1. Au2PtIrBa8(010) (No. 10), top layer a half-occupied layer of Ba2Pt, then Ba2Au: r2SCAN displacement of surface barium atoms away from the middle of the slab -0.09 angstrom, displacement of surface platinum atoms away from the middle of the slab -0.43 angstrom
2. BaSi(001) (No. 63), top layer a half-occupied layer of BaSi, then BaSi: r2SCAN displacement of surface barium atoms away from the middle of the slab 0.06 angstrom, displacement of surface silicon atoms away from the middle of the slab -0.28 angstrom
3. Ga2Fe5B2(100) (No. 64), top layer Ga, then 2 Fe: r2SCAN displacement of surface gallium atoms away from the middle of the slab -0.19 angstrom
4. Ga2Pd5Y(114) (No. 139), top layer 2 Pd, then YPdGa2: r2SCAN displacement of surface palladium atoms away from the middle of the slab -0.12 angstrom
5. La3Ni3Zn (Cmcm), (010) surface, ending in 2 La over Ni: r2SCAN displacement of surface lanthanum atoms away from the middle of the slab -0.39 angstrom
6. Sr2NBr (R-3m), (10-11) surface, ending in half a plane of Br over Sr: r2SCAN displacement of surface bromine atoms away from the middle of the slab 0.26 angstrom
7. rock-salt NaH(110), top layer a half-occupied layer of NaH, then NaH: r2SCAN displacement of surface hydrogen atoms away from the middle of the slab -0.09 angstrom, displacement of surface sodium atoms away from the middle of the slab -0.16 angstrom
8. fluorite-type Sn2Pt(100), top layer a half-occupied layer of Pt, then 2 Sn: r2SCAN displacement of surface platinum atoms away from the middle of the slab -0.75 angstrom
9. VTiO3(01-12) (No. 148), top layer O, then O and TiV: r²SCAN+U displacement of surface oxygen atoms away from the middle of the slab -0.03 angstrom
10. In2HgTe2(100) (No. 11), top layer Te, then In, Te and HgIn: r²SCAN+rVV10 displacement of surface tellurium atoms away from the middle of the slab 0.11 angstrom
11. IrBa2O5(100) (No. 62), top layer Ba (out of BaIr), then 2 O, O, Ir (out of BaIr) and BaO: r2SCAN displacement of surface barium atoms away from the middle of the slab -0.15 angstrom
12. Cr4Zr2Si5(101) (No. 72), top layer Si, then Zr and Si: r2SCAN displacement of surface silicon atoms away from the middle of the slab -0.20 angstrom
13. BaSi6N8(110) (No. 44), top layer a half-occupied layer of Ba, then N: r2SCAN displacement of surface barium atoms away from the middle of the slab -0.32 angstrom
14. CoBa3Sb2O9(10-10) (No. 194), top layer a half-occupied layer of Ba2Co2, then O: r²SCAN+U displacement of surface cobalt atoms away from the middle of the slab -0.62 angstrom, displacement of surface barium atoms away from the middle of the slab -0.03 angstrom
15. 2-MnP4(010), top layer P, then P and Mn: r2SCAN displacement of surface phosphorus atoms away from the middle of the slab -0.07 angstrom
16. Sc3Sb2Te(010) (No. 71), top layer Sc3Sb2Te, then Sc3Sb2Te: r²SCAN+rVV10 displacement of surface antimony atoms away from the middle of the slab 0.14 angstrom, displacement of surface scandium atoms away from the middle of the slab -0.17 angstrom, displacement of surface tellurium atoms away from the middle of the slab 0.18 angstrom
17. SrHfSb2 (R-3m), (0001) surface, ending in half a plane of Sr over Sb: r²SCAN+rVV10 displacement of surface strontium atoms away from the middle of the slab -0.38 angstrom
18. ZnP2N4(11-20) (No. 148), top layer ZnP2, then 6 N: r2SCAN displacement of surface zinc atoms away from the middle of the slab -0.59 angstrom
19. Sc4AsTe4(101) (No. 12), top layer ScTe2 (out of Sc4AsTe4), then Sc3AsTe2 (out of Sc4AsTe4) and Sc4AsTe4: r²SCAN+rVV10 displacement of surface scandium atoms away from the middle of the slab -0.22 angstrom
20. NpH2(110) (No. 225), top layer NpH2, then NpH2: r2SCAN displacement of surface neptunium atoms away from the middle of the slab -0.14 angstrom, displacement of surface hydrogen atoms away from the middle of the slab 0.05 angstrom
21. Th(C2O4)2·2H2O(100) (No. 15), top layer H, then H, a half-occupied layer of O and O: r²SCAN+rVV10 displacement of surface hydrogen atoms away from the middle of the slab -0.15 angstrom
22. InCo2Y4Ge4(100) (No. 12), top layer a half-occupied layer of In, then Ge: r2SCAN displacement of surface indium atoms away from the middle of the slab -0.13 angstrom
23. GaCsTe2(11-1) (No. 15), top layer Cs, then Te and Cs2Te2: r²SCAN+rVV10 displacement of surface cesium atoms away from the middle of the slab 0.38 angstrom
24. Ga3Pd4Mg2(010) (No. 12), top layer Ga3Pd4Mg2, then Ga3Pd4Mg2: r2SCAN displacement of surface magnesium atoms away from the middle of the slab 0.15 angstrom